Calculations on La4AuIn12 [Im-3m] with DFT-r2SCAN yield a unscreened plasma energy of free electrons of 3.54 eV, a lowest plasmon of 11.61 eV, a plasmonic quality −ε1/ε2 at 633 nm of 0.74, a sunlight absorbed by an opaque piece of 31 %, a daylight through a 10 nm film of 23 % and a mean interband ε2 from 800 to 2500 nm of 58.
With r²SCAN+SOC, we obtain for C10H10N2O4 [P-1] a valence spin splitting of 0.00 meV, a valence spin splitting coefficient α of 0.00 eV Å, a conduction spin splitting of 0.00 meV and a conduction spin splitting coefficient α of 0.00 eV Å.
With DFT-r2SCAN, we obtain for SrPd2Sn [Pnma] a colour CIELAB (L*) of 77, a colour CIELAB (a*) of -2, a colour CIELAB (b*) of 2 and a colour CIELAB (C*) of 3.
With GFN1-xTB (tight binding), we obtain for Sn3Si7 [I-4m2] (-1.5% uniaxial strain along [110]) a volume of 24.8 Å³/atom.
Calculations on AuIn2Cu2Sb [R-3m] with DFT-PBEsol yield a formation energy of -0.04 eV/atom.
With DFT-r2SCAN, we obtain for Tl2AlHf(AsO4)3 [P213] a formation energy of -1.97 eV/atom.
With DFT-r2SCAN, we obtain for Y4SbTe3 [Pm-3m] a formation energy of -1.52 eV/atom.
Calculations on P63/mmc Pm(0001) on Fm-3m SrO(100) with r²SCAN+rVV10 yield a shortest distance across of 2.48 Å and an interface dipole of 3.13 eV.
With r²SCAN+U+rVV10, we obtain for Mn4(C2O4)(PO4)2·2H2O [P21/c] a mean Bader basin volume (Mn) of 10.5 Å³, a mean Bader basin volume (H) of 1.8 Å³, a mean Bader basin volume (C) of 5.2 Å³, a mean Bader basin volume (P) of 2.8 Å³ and a mean Bader basin volume (O) of 15.4 Å³.
With r²SCAN+rVV10 with HSE06 band edges, we obtain for a hydrogen interstitial in ZrS2 [P63mc] (in the growth that favours it most) (remark: further charges may be stable) a formation energy with Fermi level at valence band top (charge +1) of -0.15 eV and a formation energy with Fermi level at valence band top (charge -1) of 3.24 eV.
Experiment gives TiBr3 (BiI3 type, R-3) a formation enthalpy of -131.5 kcal/mol (298 K). Calculations on beta-TiBr3 [P63/mcm] with r²SCAN+U+rVV10 yield a formation energy of -1.41 eV/atom.
Calculations on YAuGa6 [P4/mmm] with DFT-r2SCAN yield a plasma frequency of 4.56 eV, a rms Fermi velocity of 9.11 ×10⁵ m/s, a resistivity times mean free path of 22.9 ×10⁻¹⁶ Ω m², a lowest plasma frequency of 3.40 eV, a highest plasma frequency of 5.04 eV and a resistivity times mean free path along best axis of 19.0 ×10⁻¹⁶ Ω m².
With HISS, we obtain for cobalt incorporated on the nickel sublattice (site 3 of 5) in Ni12AlAs3 [P4/mmm] (4.17% Co) a density of states within about 0.4 eV of the Fermi level of 0.391 states/eV per atom.
Calculations on Pr4CuO7 [C2/m] with DFT-HSE06 (remark: 4f moments left out) yield a sizes of the largest moments within atomic spheres (Cu) of 0.64 μB.
With r²SCAN+rVV10 with HSE06 band edges, we obtain for sulfur incorporated on the oxygen sublattice in C14H13N5O5 [P-1] (site 2i at 0.35 0.43 0.18, in equilibrium with the phases into which the crystal would decompose) (remark: Its formation energy is below zero at every Fermi level, so either the crystal takes up this defect in bulk, or a competing phase that would limit it isn't listed) a formation energy with Fermi level at valence band top (charge 0) of -0.48 eV and a formation energy with Fermi level at valence band top (charge -1) of 2.29 eV.
With PBEsol+SOC, we obtain for WCo2 [Fd-3m] (on the lattice of TaCo2) a density of states within about 0.2 eV of the Fermi level of 1.734 states/eV per atom, a largest spin moment on one atom of 0.784 μB and a largest orbital moment on one atom, in size of 0.072 μB.
Calculations on HfSnSe3 [Pnma] with r²SCAN+rVV10 yield a mean Bader charge (Hf) of 2.09 e, a mean Bader charge (Sn) of 0.93 e and a mean Bader charge (Se) of -1.01 e.
Calculations on a RbCaF3(110) [Pm-3m]/BeTe(110) [F-43m] stack with r²SCAN+rVV10 yield a work of separation of 1.09 J/m², a shortest distance across of 1.51 Å and an interface dipole of -1.95 eV.
Calculations on Sr2Au3Al6 [P-62m] with DFT-r2SCAN yield an interband ε2 (3 eV) of 12 and an interband ε2 (5 eV) of 4.4.
With r²SCAN+U, we obtain for Sr2TaVO6 [I4/m] a mean Bader charge (Sr) of 1.63 e, a mean Bader charge (Ta) of 2.96 e, a mean Bader charge (V) of 1.99 e and a mean Bader charge (O) of -1.37 e.
Calculations on Li2BeI4 [I-42m] with r²SCAN+rVV10 yield a bulk modulus of 14 GPa.
Calculations on VRh4Zn3 [Pmmm] with DFT-r2SCAN yield a magnetic moment of 0.04 μB/atom.
Calculations on Sr2SiGeO6 [P4/mmm] (1 + 1 superlattice) with DFT (LDA) yield a reflectance at 589 nm of 13.93 %, a refractive index at 589 nm of 2.191, an extinction coefficient at 589 nm of 0.019, a refractive index at 193 nm of 2.446 and an extinction coefficient at 193 nm of 0.127.
Calculations on FrYMnSe3 [Cmcm] with DFT-r2SCAN yield a Neel temperature of 96 K, a mean field temperature of 216 K, a Curie Weiss temperature of -270 K, a magnon bandwidth of 26 meV and a fastest magnon speed of 16 km/s.
Calculations on the (11-3) surface of NaLa2OsO6 [P21/c] (ending in O over 2 O) with DFT-r2SCAN yield a surface energy of 1.12 J/m2.
With DFT-r2SCAN, we obtain for NbWB2 [Amm2] an interband ε2 (0.5 eV) of 39, an interband ε2 (0.75 eV) of 44, an interband ε2 (1 eV) of 34, an interband ε2 (1.25 eV) of 26, an interband ε2 (1.5 eV) of 27 and an interband ε2 (2 eV) of 17.
Calculations on Fm-3m BaS(100) on Pmn21 Te2SO7(010) with r²SCAN+rVV10 yield a work of separation of 0.182 J/m², a shortest distance across of 3.07 Å and an interface dipole of -0.322 eV.
With r²SCAN+rVV10, we obtain for Ag2ZnSiSe4 [Pc] a density of 5.45 g/cm³, an energy above competing phases of 12 meV/atom and a cohesive energy of 3.40 eV/atom.
With DFT-r2SCAN, we obtain for KV5S8 [Cm] (at 300 K) a frequency below which heat is carried in 100 nm grains (50%) of 77 cm-1 and a frequency below which heat is carried in 100 nm grains (90%) of 173 cm-1.
With r²SCAN+rVV10, we obtain for Hf0.85Lu0.09Sr0.06O1.895 glass (remark: a learned potential made the glass) a Cahill-Pohl minimum thermal conductivity at 300 K of 0.87 W/(m K), a Cahill-Pohl minimum thermal conductivity at high temperature of 0.96 W/(m K), a longitudinal speed of sound of 4.65 km/s and a transverse speed of sound of 2.40 km/s.
With DFT-r2SCAN, we obtain for CsK2TaO4 [I-42m] a field gradient Vzz (O) of 0.95 ×10²¹ V/m², a field gradient's asymmetry (O) of 0.12, a quadrupole coupling size (O) of 0.591 MHz and a highest NQR line (O) of 0.177 MHz.
Calculations on mobile holes (h⁺) in strontium fluorapatite (Sr5(PO4)3F) with r²SCAN+SOC (remark: The holes are so heavy that they may hop rather than move in bands, which the calculation assumes) yield a Seebeck coefficient at 300 K (doping 1e+18 per cm³) of 752 μV/K, a Seebeck coefficient at 300 K (doping 1e+19 per cm³) of 553 μV/K, a Seebeck coefficient at 300 K (doping 1e+20 per cm³) of 355 μV/K and a Seebeck coefficient at 300 K (doping 1e+21 per cm³) of 161 μV/K.